Crystal	Symmetry	Method	Remark	Result
Mn4BaSb12	Im-3	r2SCAN+rVV10	-	unit cell volume (34 atoms) 882.6 Å³
InAgSc	P-6m2	DFT-r2SCAN	-	cell volume V 62.52 Å³; number of formula units Z 1; volume per atom 20.84 Å³
ScRuNiAl	F-43m	DFT-PBEsol	-	unit-cell volume 222.6 Å³; number of formula units Z 4; volume per atom 13.91 Å³
BiAlCl6	R-3	BEEF-vdW	-	unit-cell volume (hexagonal axes, 24 atoms) 621.2 Å³; volume per atom 25.88 Å³
CoRu2Nb	Pmm2	DFT-HSE06	-	cell volume 107.1 Å³; number of atoms in the cell 8
Co3BSn	Pm-3m	LAK	-	cell volume (5 atoms) 58.39 Å³
SnSrBa2Te4	Amm2	PET-OMAD-S (machine-learned potential)	-	unit-cell volume 1229 Å³; number of formula units Z 4; volume per atom 38.40 Å³
Zn2Mg3Se5	I-4m2	optB88-vdW	-	volume of the conventional unit cell 508.8 Å³; number of formula units Z 2
SnCdSe2	P4/mmm	DFT-r2SCAN	-	volume of the unit cell (4 atoms) 100.0 Å³
cesium orthotitanate (Cs4TiO4)	C2/m	MACE-MPA-0 (machine-learned potential)	doubtful: it relaxed to a cell whose proportions differ from the given one's by over 8%	volume of the conventional unit cell 500.8 Å³; number of formula units Z 2
Cu2Sr3BaAs2O2	Pm	DFT-r2SCAN	-	cell volume V 220.5 Å³; number of formula units Z 1; volume per atom 22.05 Å³
BiSbSe3	R3m	r2SCAN+D4	-	cell volume (hexagonal axes) 424.0 Å³; number of atoms in the cell 15
PtPS	Pbcn	DFT-r2SCAN	-	conventional cell volume (24 atoms) 464.2 Å³
Ti2TcPt	Fm-3m	DFT-r2SCAN	-	volume of the unit cell 240.6 Å³; number of atoms in the cell 16
awaruite (FeNi3)	-	EAM (force field)	-	volume of the unit cell 44.40 Å³; number of formula units Z 1
Ti2BN	P21/m	DFT-r2SCAN	-	volume of the conventional unit cell 164.3 Å³; number of formula units Z 4
Cd2HgBaGeS6	Cc	DFT-HSE06	-	unit cell volume (Z = 4) 1188 Å³; volume per atom 26.99 Å³
PtNiSi2	Pmc21	DFT (LDA)	-	volume of the unit cell (8 atoms) 104.4 Å³; volume per atom 13.06 Å³
CaZnSi	P-6m2	DFT-r2SCAN	-	unit cell volume (Z = 1) 64.05 Å³
elemental silver (Ag)	R-3m	SOGGA	-	cell volume (hexagonal axes, 9 atoms) 147.6 Å³
FeMn5	P-62m	HISS	-	cell volume 58.71 Å³; number of atoms in the cell 6
MgWMo2Se6	Imm2	r2SCAN+rVV10	-	unit cell volume 1628 Å³; number of atoms in the cell 80; volume per atom 20.35 Å³
Au4Ta2NbZr3	Amm2	PET-MAD-S 1.6 (machine-learned potential)	-	unit cell volume 379.3 Å³; number of formula units Z 2
CsRb3Gd4Te8	R-3m	HSE12	-	unit cell volume (hexagonal axes) 1865 Å³; number of formula units Z 3
In2CdTe2Se2	C2	PET-OMAD-S (machine-learned potential)	-	volume of the conventional unit cell (14 atoms) 440.3 Å³
RhRuZrSc	F-43m	DFT-r2SCAN	-	cell volume V 271.0 Å³; number of atoms in the cell 16
AuCoAs4	C2/m	rev-vdW-DF2	-	conventional cell volume (Z = 2) 218.5 Å³
InSb3SeTe5	Pm	vdW-DF-C09	-	cell volume (10 atoms) 311.2 Å³; volume per atom 31.12 Å³
Ga3Ni2Ba	Cmcm	DFT-r2SCAN	-	volume of the conventional unit cell 424.6 Å³; number of atoms in the cell 24
Lu5Ge3	P63/mcm	optB88-vdW	-	unit cell volume 364.5 Å³; number of atoms in the cell 16
orthorhombic europium trifluoride	-	DFT-PBEsol	-	unit-cell volume 200.8 Å³; number of atoms in the cell 16; volume per atom 12.55 Å³
K2RbOCl	P4/mbm	DFT-PBEsol	-	volume of the unit cell 273.7 Å³; number of atoms in the cell 10